- orthorhombic Pt3Ta2 (Immm, No. 71): r²SCAN unit cell volume (10 atoms) 160.6 Å³